Calculated properties

Calculations on hcp Ho with vdW-DF3-opt2 yield a conventional cell volume of 59.72 Å³ and a number of atoms in the cell of 2.
With r2SCAN, we obtain for tetragonal TiAl2Si [I4/mmm] a conventional cell volume of 118.6 Å³, a number of atoms in the cell of 8 and a volume per atom of 14.82 Å³.
With PET-MAD-S 1.6 (machine-learned potential), we obtain for SnSTe [F-43m] a conventional cell volume of 1399 Å³ and a number of formula units Z of 16.
Calculations on hexagonal AuMg3 [P6_3/mmc] with WC yield a conventional cell volume of 150.8 Å³ and a number of formula units Z of 2.
Calculations on 1T-SnSe2 [P-3m1] with LDA yield a conventional cell volume (Z = 1) of 73.47 Å³.
With rVV10, we obtain for triclinic C6H8Al2O4 [P-1] a conventional cell volume of 196.3 Å³ and a number of formula units Z of 1.
Calculations on Sr2AlGe3 [Pnma] with r2SCAN yield a conventional cell volume (Z = 4) of 615.8 Å³.
With PBEsol, we obtain for monoclinic LaLuO3 [C2/m] a conventional cell volume (Z = 4) of 288.0 Å³.
Calculations on monoclinic Zn2Si2AsP3 [C2] with HSEsol yield a conventional cell volume of 307.8 Å³ and a number of formula units Z of 2.
Calculations on LaZr [Pm-3m] with AM05 yield a conventional cell volume (Z = 1) of 53.54 Å³ and a volume per atom of 26.77 Å³.
Calculations on tetragonal Rb3AsCl7 [P4/mbm] with r2SCAN+rVV10 yield a conventional cell volume (Z = 2) of 644.2 Å³.
With r2SCAN, we obtain for Cs2Co2O5 [P-3c1] a conventional cell volume of 424.6 Å³ and a number of atoms in the cell of 18.